Computed values

Compound & Symmetry & System & Theory & Remark & Result \\
\hline
Cs$_{2}$SnH$_{4}$F$_{10}$ & P2$_{1}$/c, no. 14 & - & DFT-r2SCAN & - & electrons per atom (filled shells, Cs 5p) 6.0; band centre from the valence band top (filled shells, Cs 5p) -3.23 eV; electrons per atom (filled shells, Sn 5s) 0.5; band centre from the valence band top (filled shells, Sn 5s) -4.92 eV; electrons per atom (filled shells, Sn 5p) 0.7; band centre from the valence band top (filled shells, Sn 5p) -2.49 eV \\
CrZr$_{3}$S$_{6}$ & R-3, no. 148 & - & DFT-r2SCAN & metallic, and in good metals electrons carry most of the heat & bulk over shear modulus 1.34; longitudinal sound speed 5.22 km/s; transverse sound speed 3.19 km/s; mean sound speed 3.52 km/s; Debye temperature 383 K; minimum lattice thermal conductivity 0.86 W/(m K) \\
Ge$_{3}$Si & I-42d, no. 122 & (110)-oriented surface, d$_{slab}$ = 4.0 Å, hydrogen termination & DFT-HSE06 & - & distance between the film's outermost nuclei other than H 1.972 Å; shortest distance between two atoms other than H 2.384 Å \\
rhombohedral Bi$_{2}$Te$_{3}$ & R-3m, no. 166 & electrons & HSE06 with spin–orbit coupling & - & Seebeck coefficient at 600 K (doping 1e+19 per cm³) -71 μV/K; Seebeck coefficient at 600 K (doping 1e+20 per cm³) -87 μV/K \\